AgSn3Se4 [I4/mmm] was studied in r2SCAN+rVV10, where its interband part of Im ε(ω) at a photon energy of 0.5 eV equals 35, its interband part of Im ε(ω) at a photon energy of 0.75 eV equals 14, its interband part of Im ε(ω) at a photon energy of 1 eV equals 9.2, its interband part of Im ε(ω) at a photon energy of 1.25 eV equals 7.5, its interband part of Im ε(ω) at a photon energy of 1.5 eV equals 13 and its interband part of Im ε(ω) at a photon energy of 2 eV equals 26.

Ba2Pd4BiSb3 (barium palladium bismuth antimonide) [P-4m2, tetragonal] was studied in r2SCAN+rVV10, where its interband part of Im ε(ω) at a photon energy of 3 eV equals 8.4 and its interband part of Im ε(ω) at a photon energy of 5 eV equals 7.9.

Within r2SCAN, Sc4Pd2ZnIn [R-3m] is found to have an interband part of Im ε(ω) at a photon energy of 3 eV of 8.0 and an interband part of Im ε(ω) at a photon energy of 5 eV of 12.

intermetallic Ba3Pd4Sn2 [C2/m, monoclinic] was studied in r2SCAN, where its interband part of Im ε(ω) at a photon energy of 0.5 eV equals 46, its interband part of Im ε(ω) at a photon energy of 0.75 eV equals 27, its interband part of Im ε(ω) at a photon energy of 1 eV equals 20, its interband part of Im ε(ω) at a photon energy of 1.25 eV equals 17, its interband part of Im ε(ω) at a photon energy of 1.5 eV equals 13 and its interband part of Im ε(ω) at a photon energy of 2 eV equals 12.